First-principles data

| compound | space group | functional | Fröhlich α (electrons) | polaron binding energy for electrons [meV] | m*_pol (electron) [m_0] | hole Fröhlich coupling constant | hole polaron stabilization energy [meV] | hole polaron effective mass [m_0] |
|---|---|---|---|---|---|---|---|---|
| La3CuSnS7 | P63 | r²SCAN | 1.98 | 61 | 1.7 | 2.42 | 73 | 2.4 |